Simulation summary

formula	functional	remark	unrelaxed work of separation [J/m²]	spacing [Å]	work function of the contact [eV]	change of vacuum level on adding the sheet [eV]
monolayer WSSe (Se side down) on In(101)	r2SCAN+rVV10	-	0.392	3.35	3.90	0.788
W(110)/monolayer GeS	r2SCAN+rVV10	the sheet didn't stay whole	3.22	2.23	4.91	-0.276
monolayer HfSe2 on Ru(10-10)	r2SCAN+rVV10	-	1.338	2.131	4.894	-0.016
monolayer WSi2N4 on IrTe2	r2SCAN+rVV10	-	0.288	3.521	5.107	-0.275